| Formula | Symmetry | Theory | Result | measured |
|---|---|---|---|---|
| CsCuS2 | Cmcm, No. 63 | r2SCAN+rVV10 | calculated density 3.47 g/cc; energy relative to competing phases 103 meV per atom; energy of cohesion 3.45 eV atom⁻¹ | - |
| HI | P-4, No. 81 | r2SCAN+D4 | calculated density 3.54 g/cc | HI (phase not stated): density 3.58 g/cm³ (corrected to 0 K) |
| FeNbF6 | P-1, No. 2 | r²SCAN | calculated density 3.79 g/cc; energy relative to competing phases 25 meV per atom; energy of cohesion 4.97 eV atom⁻¹ | - |
| KBi | P21/c, No. 14 | r²SCAN | calculated density 4.97 g/cc; energy relative to competing phases -28 meV per atom; energy of cohesion 2.06 eV atom⁻¹ | - |
| tetragonal Sr2CoOsO6 | - | r²SCAN | calculated density 7.16 g/cc; energy relative to competing phases -22 meV per atom; energy of cohesion 5.45 eV atom⁻¹; N(EF) 0.41 per eV per atom | - |
| chalcopyrite AgGaSe2 | - | GGA-PBEsol | calculated density 5.730 g/cc; average nearest-neighbor distance ⟨dNN⟩ 2.470 Å; cell length a 5.918 Å; cell length c 11.11 Å; average Ag-site bond length (4 nearest neighbors) 2.601 Å | density 5.84 g/cm³ (chalcopyrite, X-ray), a = 5.985, c = 10.9 Å (chalcopyrite, 298 K) |
| L21 ScPt2Sn | - | r²SCAN | calculated density 12.98 g/cc; energy of cohesion 5.59 eV atom⁻¹; N(EF) 0.47 per eV per atom | - |
| Gd2Ni2Al | Immm, No. 71 | r²SCAN | calculated density 8.00 g/cc; energy relative to competing phases -12 meV per atom; energy of cohesion 4.65 eV atom⁻¹; N(EF) 0.77 per eV per atom | - |
| alpha-Ti2Be17 | - | r²SCAN | calculated density 2.48 g/cc; energy relative to competing phases -36 meV per atom; energy of cohesion 4.10 eV atom⁻¹; N(EF) 0.19 per eV per atom | density 2.46 g/cm³ (rhombohedral, X-ray density) |
| GdMnAu2 | Fm-3m, No. 225 | r²SCAN | calculated density 12.27 g/cc; energy of cohesion 4.10 eV atom⁻¹; N(EF) 0.55 per eV per atom | - |
| Li3AlSe3 | P2221 | r2SCAN+rVV10 | calculated density 3.27 g/cc; energy relative to competing phases 27 meV per atom; energy of cohesion 3.68 eV atom⁻¹ | - |
| ScPtSn | P-62m, No. 189 | r²SCAN | calculated density 10.17 g/cc; energy of cohesion 5.39 eV atom⁻¹; N(EF) 0.32 per eV per atom | - |
| NaNiH3 | Pm-3m, No. 221 | r²SCAN | calculated density 3.60 g/cc; energy relative to competing phases -6 meV per atom; energy of cohesion 2.78 eV atom⁻¹ | - |
| MoReAl2Ge2 | P4mm | r²SCAN | calculated density 9.14 g/cc; energy relative to competing phases 44 meV per atom; energy of cohesion 4.91 eV atom⁻¹; N(EF) 0.30 per eV per atom | - |
| CaCO3 | R3m, No. 160 | r²SCAN | calculated density 2.93 g/cc; energy of cohesion 6.02 eV atom⁻¹ | CaCO3 (R-3c): cohesive energy 2849.3 kJ/mol, or 5.9062 eV per atom (298 K, standard enthalpy of atomisation); CaCO3 (calcite, R-3c): density 2.71 g/cm³ (at STP) |
| Y3Si3F2 | Cmcm | r2SCAN+rVV10 | calculated density 4.55 g/cc; energy relative to competing phases 87 meV per atom; energy of cohesion 5.64 eV atom⁻¹; N(EF) 0.34 per eV per atom | - |
| Ba3In3Ge20 | Pm-3n, No. 223 | r²SCAN | calculated density 5.59 g/cc; energy relative to competing phases 47 meV per atom; energy of cohesion 3.68 eV atom⁻¹; N(EF) 0.41 per eV per atom | - |
| PbAl2O4 | Amm2, No. 38 | GGA-PBE | calculated density 5.53 g/cc; energy relative to competing phases 51 meV per atom; energy of cohesion 5.60 eV atom⁻¹ | PbAl2O4 (P21): density 5640 kg/m³ |
| CaScRuH6 | F-43m, No. 216 | r²SCAN | calculated density 3.82 g/cc; energy relative to competing phases 72 meV per atom; energy of cohesion 3.50 eV atom⁻¹; N(EF) 0.41 per eV per atom | - |
| CsWB3O8 | P1 | r²SCAN | calculated density 3.93 g/cc; energy of cohesion 6.31 eV atom⁻¹ | - |
| Au3PS4 | Pmn21, No. 31 | GGA-PBE | calculated density 5.71 g/cc; energy relative to competing phases 123 meV per atom; energy of cohesion 3.13 eV atom⁻¹ | - |
| L21 TiRu2Al | - | GGA-PBEsol | calculated density 8.408 g/cc; average nearest-neighbor distance ⟨dNN⟩ 2.609 Å; cell length a 6.026 Å; average Ti-site bond length (8 nearest neighbors) 2.609 Å | - |
| SrAg2O4 | Cmmm, No. 65 | r²SCAN | calculated density 5.59 g/cc; energy relative to competing phases 126 meV per atom; energy of cohesion 3.68 eV atom⁻¹ | - |
| SrCo2V2O8 | I41cd, No. 110 | r2SCAN+U | calculated density 4.55 g/cc; energy relative to competing phases -11 meV per atom | - |